Calculated properties

formula & symmetry & method & result \\
\hline
Cs2AgF5 & P4/mmm & PET-MAD-S 1.6 (machine-learned potential) & formation energy per atom -2.18 eV atom⁻¹ \\
FrLiCu₂Cl₄ & I222 & r2SCAN+rVV10 & hole effective mass along the b axis 1.8 m_0; c-axis hole effective mass 1.9 m_0; a-axis hole mass mh,a 3.2 m_0 \\